Computed values

monoclinic CuBS2 (space group P2_1, #4)
functional: PET-OMAD-S (machine-learned potential)
cell volume V (8 atoms): 120.9 Å³

trigonal Pt3SSe5 (space group P3m1, #156)
functional: PBE+D3(BJ)
cell volume V: 173.5 Å³
number of atoms in the cell: 9

trigonal B2NP (space group P3m1, #156)
functional: MACE-MPA-0 (machine-learned potential)
cell volume V: 36.26 Å³
number of atoms in the cell: 4

orthorhombic Zn2Mg3Au (space group Amm2, #38)
functional: HSE
cell volume V (12 atoms): 211.7 Å³

cassiterite (SnO2)
functional: GGA-PBEsol
cell volume V (Z = 2): 73.28 Å³

cubic RhRu3N (space group Pm-3m, #221)
functional: GGA-PBEsol
cell volume V (Z = 1): 61.61 Å³

zinc-blende MgSe (space group F-43m)
functional: PET-OMAD-S (machine-learned potential)
cell volume V (Z = 4): 209.2 Å³

rhombohedral W2BaTl2O8 (space group R-3m, #166)
functional: r²SCAN
cell volume V (hexagonal axes, Z = 3): 710.6 Å³
volume per atom: 18.22 Å³